Calculated properties

Crystal  Space group  Theory  Unit cell volume [Å³]  Number of formula units Z
NaSn4S8  C2/m  r2SCAN+rVV10  638.8  2